Computed values

Within r²SCAN, LiBF4·H2O in Pnna is found to have a calculated Eg of 8.04 eV.

Within HSE, CsRb₄Zn₃F₁₂ in Im3̄m, #229 is found to have a calculated Eg of 0.00 eV.

Within HSE, Sr₂TiO(AsO₄)₂ in Cc, #9 is found to have a calculated Eg of 4.80 eV.

Within r2SCAN+rVV10, Al₂RhC₄O₄Cl₇ in P1̄, #2 is found to have a calculated Eg of 2.30 eV.

Within LDA+U, Eu₂ZnH₆ in P3̄m1, #164 is found to have a calculated Eg of 0.00 eV.

Within HSE, Ra2ZrS4 in Pnma is found to have a calculated Eg of 3.46 eV.

Mg₂GaNbN₄ in Pmn2₁, #31 was studied in HSE, where its calculated Eg equals 4.16 eV.

Within HSE, Ba₁₆HfZr₃Ti₁₂O₄₈ in I4mm, #107 is found to have a calculated Eg of 3.59 eV.